Computed values

DFT-r2SCAN run on Ca2Bi2O5 [P-1] finished: electron effective mass = 3.30 electron masses